* spinel zinc manganese oxide, for T = 600 K: r2SCAN+U lattice thermal conductivity (a) 10 W/(m K), lattice thermal conductivity (b) 10 W/(m K), lattice thermal conductivity (c) 5.7 W/(m K)
* B₇FMg₃O₁₃ boracite, for T = 600 K: r2SCAN lattice thermal conductivity (a) 7.2 W/(m K), lattice thermal conductivity (b) 7.2 W/(m K), lattice thermal conductivity (c) 7.5 W/(m K)
* SrAl2SiO3N2 (P212121), at 300 K: r2SCAN lattice thermal conductivity (a) 3.0 W/(m K), lattice thermal conductivity (b) 3.1 W/(m K), lattice thermal conductivity (c) 2.2 W/(m K)
* CdHgTe₂ (Cm), for T = 300 K: r2SCAN+rVV10 lattice thermal conductivity 0.68 W/(m K), isotopically pure lattice thermal conductivity 0.68 W/(m K), lattice thermal conductivity in 100 nm grains 0.52 W/(m K), lattice thermal diffusivity 0.58 mm²/s, isochoric heat capacity 1.17 MJ/(m³ K), heat capacity weighted anharmonic linewidth percent of frequency 6.0
* BaF₄GeO (Pbcm), for T = 300 K: r2SCAN lattice thermal conductivity (a) 1.6 W/(m K), lattice thermal conductivity (b) 2.0 W/(m K), lattice thermal conductivity (c) 3.8 W/(m K)
* BaSrF4 (P4/mmm), at 300 K: r2SCAN lattice thermal conductivity 5.7 W/(m K), isotopically pure lattice thermal conductivity 5.7 W/(m K), lattice thermal conductivity in 100 nm grains 3.8 W/(m K), lattice thermal diffusivity 2.7 mm²/s, isochoric heat capacity 2.12 MJ/(m³ K), heat capacity weighted anharmonic linewidth percent of frequency 2.9
* Cu₂GaInO₄ (P-3m1), for T = 300 K: r2SCAN lattice thermal conductivity 14 W/(m K), isotopically pure lattice thermal conductivity 14 W/(m K), lattice thermal conductivity in 100 nm grains 7.7 W/(m K), lattice thermal diffusivity 5.2 mm²/s, isochoric heat capacity 2.68 MJ/(m³ K), heat capacity weighted anharmonic linewidth percent of frequency 2.1
* CuF₆Sn (P-1), for T = 300 K: r2SCAN lattice thermal conductivity 3.9 W/(m K), isotopically pure lattice thermal conductivity 3.9 W/(m K), lattice thermal conductivity in 100 nm grains 3.3 W/(m K), lattice thermal diffusivity 1.5 mm²/s, isochoric heat capacity 2.64 MJ/(m³ K), heat capacity weighted anharmonic linewidth percent of frequency 3.8
* tetragonal strontium nickel molybdate, for T = 300 K: r2SCAN+U lattice thermal conductivity 2.6 W/(m K), isotopically pure lattice thermal conductivity 2.6 W/(m K), lattice thermal conductivity in 100 nm grains 2.4 W/(m K), lattice thermal diffusivity 0.95 mm²/s, isochoric heat capacity 2.71 MJ/(m³ K), heat capacity weighted anharmonic linewidth percent of frequency 3.5
* F₆O₄SrZr₃ (Fm-3m), for T = 300 K: r2SCAN lattice thermal conductivity 3.2 W/(m K), isotopically pure lattice thermal conductivity 3.2 W/(m K), lattice thermal conductivity in 100 nm grains 2.7 W/(m K), lattice thermal diffusivity 1.1 mm²/s, isochoric heat capacity 2.85 MJ/(m³ K), heat capacity weighted anharmonic linewidth percent of frequency 2.2
* Br₇Nb₃S (P3m1), for T = 600 K: r2SCAN+rVV10 lattice thermal conductivity 2.0 W/(m K), isotopically pure lattice thermal conductivity 2.1 W/(m K), lattice thermal conductivity in 100 nm grains 1.5 W/(m K), lattice thermal diffusivity 1.3 mm²/s, isochoric heat capacity 1.62 MJ/(m³ K), heat capacity weighted anharmonic linewidth percent of frequency 1.9
* MgHgSe2 (P3m1), at 300 K: r2SCAN+rVV10 lattice thermal conductivity 1.7 W/(m K), isotopically pure lattice thermal conductivity 1.7 W/(m K), lattice thermal conductivity in 100 nm grains 1.3 W/(m K), lattice thermal diffusivity 1.2 mm²/s, isochoric heat capacity 1.43 MJ/(m³ K), heat capacity weighted anharmonic linewidth percent of frequency 7.0
* FeS₄Zr₂ (Cm), for T = 600 K: r2SCAN lattice thermal conductivity 5.3 W/(m K), isotopically pure lattice thermal conductivity 5.3 W/(m K), lattice thermal conductivity in 100 nm grains 3.4 W/(m K), lattice thermal diffusivity 2.6 mm²/s, isochoric heat capacity 2.02 MJ/(m³ K), heat capacity weighted anharmonic linewidth percent of frequency 2.3
* farringtonite magnesium orthophosphate, for T = 300 K: r2SCAN lattice thermal conductivity 7.6 W/(m K), isotopically pure lattice thermal conductivity 7.7 W/(m K), lattice thermal conductivity in 100 nm grains 5.5 W/(m K), lattice thermal diffusivity 3.5 mm²/s, isochoric heat capacity 2.19 MJ/(m³ K), heat capacity weighted anharmonic linewidth percent of frequency 1.5
* CaF₄Sr (I4₁/amd), for T = 600 K: r2SCAN lattice thermal conductivity 2.5 W/(m K), isotopically pure lattice thermal conductivity 2.5 W/(m K), lattice thermal conductivity in 100 nm grains 2.2 W/(m K), lattice thermal diffusivity 0.92 mm²/s, isochoric heat capacity 2.72 MJ/(m³ K), heat capacity weighted anharmonic linewidth percent of frequency 7.2
* CsZn4As3 (P4/mmm), at 300 K: r2SCAN lattice thermal conductivity 1.6 W/(m K), isotopically pure lattice thermal conductivity 1.6 W/(m K), lattice thermal conductivity in 100 nm grains 1.3 W/(m K), lattice thermal diffusivity 0.91 mm²/s, isochoric heat capacity 1.72 MJ/(m³ K), heat capacity weighted anharmonic linewidth percent of frequency 6.6